Formula	Space group	System	Functional	Remark	E_surf [J/m2]
skutterudite CoAs3	#204	(100) facet, spin-unpolarized	r²SCAN+rVV10	may be polar	1.4
RuLa2N3	#71	(013) facet	r²SCAN+rVV10	-	1.6
SnCaBa	#62	(101) facet	r2SCAN meta-GGA	-	0.6
Ti3Pb2O8	#12	(100) facet	r2SCAN meta-GGA	-	0.1
BiSr3O6	#14	(10-1) facet, O-terminated, with O and O beneath	r2SCAN meta-GGA	-	0.5
Ti4Fe5Sb4	P-43m	(310) surface	r2SCAN meta-GGA	-	1.6
AlZnNOF6	#12	(10-1) facet	r2SCAN meta-GGA	-	0.5